Simulation summary

At the r2SCAN meta-GGA level, Be2BaSb2 (P-3m1, trigonal) shows a cell volume V of 127.5 Å³ and a number of formula units Z of 1.
At the PET-MAD-S 1.6+D3(BJ) (machine-learned potential) level, Sn3S4Se2 (C2/m) shows a cell volume (Z = 2) of 432.9 Å³.
According to r2SCAN meta-GGA, Pd2NiSc4 (R-3m, rhombohedral) has a unit cell volume (hexagonal axes) of 402.4 Å³ and a number of formula units Z of 3.
According to SCAN, CdScSe2 (R-3m) has a cell volume V (hexagonal axes) of 276.1 Å³ and a number of atoms in the cell of 12.
According to r²SCAN+D3(BJ), LaPtI (P-3m1) has a unit cell volume (6 atoms) of 194.6 Å³.
At the r²SCAN+rVV10 level, Cu3GaTe4 (Pmn21) shows a volume of the conventional unit cell of 409.6 Å³ and a number of formula units Z of 2.
At the r2SCAN meta-GGA level, AlNbC2 (P3m1, trigonal) shows a unit cell volume of 50.03 Å³ and a number of atoms in the cell of 4.
At the r2SCAN meta-GGA level, In2Zn2Ti3 (Cmmm, orthorhombic) shows a unit cell volume of 242.8 Å³, a number of formula units Z of 2 and a volume per atom of 17.34 Å³.
At the DFT (PBE) level, Al3InSb4 (Pmm2, orthorhombic) shows a unit cell volume of 253.3 Å³ and a number of formula units Z of 1.
According to optPBE-vdW, Sn4HgPt3La2 (P-4m2, tetragonal) has a conventional cell volume (Z = 1) of 242.9 Å³.
At the DFT (PBE) level, IrPt3GeSi3 (Pm, monoclinic) shows a volume of the unit cell (8 atoms) of 123.7 Å³.
At the r2SCAN meta-GGA level, NaPH2 (Imm2) shows a volume of the conventional unit cell (8 atoms) of 122.1 Å³ and a volume per atom of 15.26 Å³.